Calculated properties

ordered Hf$_{0.5}$Zr$_{0.5}$S$_{3}$ [Pm] | r2SCAN+rVV10 and r2SCAN | Fröhlich polaron constant α of conduction electrons: 0.762 | electron polaron binding energy: 28 meV | effective mass of the electron polaron: 0.92 m_0 | mean LO phonon frequency ω$_{LO}$: 36 meV
silver gold aluminum oxide AgAuAl$_{2}$O$_{4}$ [P-6m2] | r2SCAN | Fröhlich polaron constant α of conduction electrons: 0.736 | electron polaron binding energy: 51 meV | effective mass of the electron polaron: 0.66 m_0 | mean LO phonon frequency ω$_{LO}$: 71 meV
GeSiON$_{2}$ [Cm] | r2SCAN | Fröhlich polaron constant α of conduction electrons: 1.08 | electron polaron binding energy: 106 meV | effective mass of the electron polaron: 0.55 m_0 | Fröhlich coupling constant α for holes: 3.08 | E$_{b}$ (hole polaron): 309 meV | m* (hole polaron): 6.5 m_0
ordered Hg$_{0.5}$Cd$_{0.5}$O [R-3m] | r2SCAN | Fröhlich polaron constant α of conduction electrons: 0.817 | electron polaron binding energy: 38 meV | effective mass of the electron polaron: 0.38 m_0 | mean LO phonon frequency ω$_{LO}$: 47 meV
K$_{2}$ZnSb(SH)S$_{3}$ [P-1] | r2SCAN | Fröhlich polaron constant α of conduction electrons: 2.50 | electron polaron binding energy: 69 meV | effective mass of the electron polaron: 1.3 m_0 | Fröhlich coupling constant α for holes: 3.81 | E$_{b}$ (hole polaron): 107 meV | m* (hole polaron): 5.1 m_0
gallium fluoride GaF$_{2}$ [C2/c] | r2SCAN | Fröhlich polaron constant α of conduction electrons: 4.63 | electron polaron binding energy: 165 meV | effective mass of the electron polaron: 1.9 m_0 | Fröhlich coupling constant α for holes: 8.47 | mean LO phonon frequency ω$_{LO}$: 33 meV
CaMg$_{2}$(PO$_{4}$)$_{2}$ [P-3] | r2SCAN | Fröhlich polaron constant α of conduction electrons: 3.19 | electron polaron binding energy: 186 meV | effective mass of the electron polaron: 1.0 m_0 | mean LO phonon frequency ω$_{LO}$: 56 meV
Ga$_{3}$AsSe$_{3}$ [Cm] | r2SCAN+rVV10 and r2SCAN | Fröhlich polaron constant α of conduction electrons: 0.313 | electron polaron binding energy: 7.8 meV | effective mass of the electron polaron: 0.13 m_0 | Fröhlich coupling constant α for holes: 0.856 | E$_{b}$ (hole polaron): 22 meV | m* (hole polaron): 0.94 m_0
Y2Si3O3N4 [P-421m] | r2SCAN | Fröhlich polaron constant α of conduction electrons: 2.06 | electron polaron binding energy: 141 meV | effective mass of the electron polaron: 1.1 m_0 | Fröhlich coupling constant α for holes: 3.30 | E$_{b}$ (hole polaron): 229 meV | m* (hole polaron): 3.7 m_0
magnesium aluminum vanadium oxide Mg$_{2}$AlVO$_{6}$ [R3] | r2SCAN | Fröhlich polaron constant α of conduction electrons: 5.16 | Fröhlich coupling constant α for holes: 2.92 | E$_{b}$ (hole polaron): 264 meV | m* (hole polaron): 3.9 m_0 | mean LO phonon frequency ω$_{LO}$: 87 meV
germanium(IV) sulfate (Ge(SO$_{4}$)$_{2}$) [R3] | r2SCAN | Fröhlich polaron constant α of conduction electrons: 2.66 | electron polaron binding energy: 191 meV | effective mass of the electron polaron: 1.1 m_0 | Fröhlich coupling constant α for holes: 11.2 | mean LO phonon frequency ω$_{LO}$: 69 meV
SrMgSF$_{2}$ [P4mm] | r2SCAN | Fröhlich polaron constant α of conduction electrons: 2.17 | electron polaron binding energy: 108 meV | effective mass of the electron polaron: 0.67 m_0 | Fröhlich coupling constant α for holes: 4.38 | E$_{b}$ (hole polaron): 230 meV | mean LO phonon frequency ω$_{LO}$: 48 meV
Li$_{2}$SnTeO$_{6}$ [Pnn2] | r2SCAN | Fröhlich polaron constant α of conduction electrons: 2.12 | electron polaron binding energy: 140 meV | effective mass of the electron polaron: 0.68 m_0 | Fröhlich coupling constant α for holes: 5.72 | mean LO phonon frequency ω$_{LO}$: 64 meV
HoSI [Pmmn] | r2SCAN+rVV10 and r2SCAN | Fröhlich polaron constant α of conduction electrons: 2.07 | electron polaron binding energy: 57 meV | effective mass of the electron polaron: 1.1 m_0 | mean LO phonon frequency ω$_{LO}$: 27 meV
Cs$_{2}$HAsO$_{4}$·2H$_{2}$O [P2$_{1}$/c] | r2SCAN | Fröhlich polaron constant α of conduction electrons: 4.30 | electron polaron binding energy: 151 meV | effective mass of the electron polaron: 1.4 m_0 | mean LO phonon frequency ω$_{LO}$: 33 meV
tungstia (WO$_{3}$) [Cmcm] | r2SCAN | Fröhlich polaron constant α of conduction electrons: 1.74 | electron polaron binding energy: 139 meV | Fröhlich coupling constant α for holes: 3.56 | E$_{b}$ (hole polaron): 293 meV | mean LO phonon frequency ω$_{LO}$: 79 meV